Calculated properties

r2SCAN meta-GGA gives a B20 PtGa(201) slab a surface energy of 1.34 J/m^2.
DFT (PBEsol) gives a Ta₆Ru₅Rh(100) slab in C2/m (12.5-Å-thick slab) a surface energy of 3.11 J/m^2.
r2SCAN meta-GGA predicts that an UPd₅Al₂(114) slab in I4/mmm has a surface energy of 1.47 J/m^2.
r2SCAN meta-GGA gives a Ga₃BNAs₃(010) slab in Cm (9.1-Å-thick slab) a surface energy of 0.28 J/m^2.
r2SCAN+D3(BJ)-ATM gives a Sr₅Si₄(010) slab in C2/m (9.6-Å-thick slab) a surface energy of 0.99 J/m^2.
r2SCAN+rVV10 gives the (0001) surface of Mo4BS8Cl3 in P-6 a surface energy of 0.12 J/m^2.
N12 gives a BiSF(11-20) slab in P6₃mc (6.0-Å-thick slab) (remark: doubtful: it includes the strain energy of another functional's geometry) a surface energy of 0.37 J/m^2.
r2SCAN meta-GGA gives a Sc₅AlSe₄(001) slab in I4/m a surface energy of 0.59 J/m^2.